Computed values

DFT (r2SCAN) gives the (101̄0) surface plane of ATO-type AlPO₄ (terminated by O (out of 4 O), with AlPO, O, 3 O (out of 4 O) and AlPO₃ beneath) a surface energy σ of 1.0 J/m^2. DFT (r2SCAN) gives the (101̄2) surface plane of hexagonal MoN₂ (space group P6₃/mmc) (MoN₂-terminated, with MoN₂ beneath) a surface energy σ of 2.7 J/m^2. r2SCAN+rVV10 predicts that the (100) surface plane of orthorhombic ordered Hg₀.₅Cd₀.₅Te (space group Pbam) (remark: perhaps lowered by a distortion) has a surface energy σ of 0.3 J/m^2. DFT (r2SCAN) predicts that the (301) surface of BiMg2VO6 (space group Pnma) (ending in half a plane of O over half a plane of O and Mg) has a surface energy σ of 0.8 J/m^2. DFT (r2SCAN) gives the (010) surface plane of monoclinic PtV₅ (space group C2/m) a surface energy σ of 3.0 J/m^2. DFT (r2SCAN) gives the (001) surface of Ba2Pd2Ga3 (space group C2/m) (ending in Ga over Ba) a surface energy σ of 0.7 J/m^2. DFT (r2SCAN) predicts that the (202̄1) surface plane of hexagonal GaCo₂Ge (space group P6̄m2) has a surface energy σ of 1.2 J/m^2. DFT (r2SCAN) gives the (111) surface plane of cubic Pt₄GdCa (space group F4̄3m) a surface energy σ of 1.5 J/m^2. DFT (r2SCAN) predicts that the (010) surface of ZrSi (space group Cmcm) has a surface energy σ of 1.0 J/m^2. DFT (r2SCAN) gives the (001) surface plane of monoclinic In₄Sr (space group C2/m) (In-terminated, with In and Sr beneath) a surface energy σ of 0.7 J/m^2. PET-OMAD-S (machine-learned potential) predicts that the (101̄0) surface plane of trigonal Zn₂CdS₃ (space group P31m) (5.8 Å thick layer) has a surface energy σ of 0.4 J/m^2. DFT (r2SCAN) predicts that the (101̄) surface plane of zabuyelite (Li₂CO₃) has a surface energy σ of 0.4 J/m^2. DFT (r2SCAN) gives the (0001) surface plane of trigonal NiGeTeO₆ (space group P312) a surface energy σ of 0.8 J/m^2. N12 gives the (110) surface plane of tetragonal ordered Mg₀.₅Hg₀.₅Te (space group I4̄2d) (9.1 Å thick layer) a surface energy σ of 0.2 J/m^2. r2SCAN+rVV10 predicts that the (001) surface plane of monoclinic Bi₃LaS₈ (space group Cm) (remark: may be polar) has a surface energy σ of 0.4 J/m^2. DFT (r2SCAN) predicts that the (112) surface of Sr5Ge2N6 (space group C2/c) has a surface energy σ of 0.9 J/m^2.